DFT results

r2SCAN+U run on SrCoFeO4 [Cc] finished: volume of the conventional unit cell = 409.6 Å³, number of formula units Z = 4
PBE run on GaMg2Li [Fm-3m, no. 225] finished: volume of the conventional unit cell = 299.8 Å³, number of formula units Z = 4, volume per atom = 18.74 Å³